First-principles data

compound; symmetry; case; method; vacuum work function [eV]
MnFe2Co3; P4/mmm; (103) surface; DFT (r2SCAN); 4.69
(2-1-12)-oriented As1 N3 Zr3 surface; P-31m, trigonal; -; DFT (r2SCAN); 4.57
(100)-oriented Pd1 Pt2 Sn1 surface; P4/mmm, tetragonal; PtSn-terminated, with PtPd beneath; DFT (r2SCAN); 4.58
V4CrMn; P4/mmm; (110) surface, 4.1 Å film; DFT (LDA); 4.43
(10-14)-oriented zeta-Ta4C3 surface; R-3m, rhombohedral; -; DFT (r2SCAN); 3.55
ThIr; Cmcm; (111) surface; DFT (r2SCAN); 3.36
(001)-oriented Be1 Co1 La1 surface; P4/nmm, tetragonal; nonmagnetic calculation; DFT (r2SCAN); 2.42
Sr2Pt4Ga3Al; P-4m2; (101) surface, ending in half a plane of Sr over PtGa; DFT (r2SCAN); 2.94